Calculated properties

Within DFT (r2SCAN), LaCuSb (P63mc) (on the lattice of LaPtSb) is found to have a resistivity times mean free path, ρλ (along c) of 15.02 10⁻¹⁶ Ω m².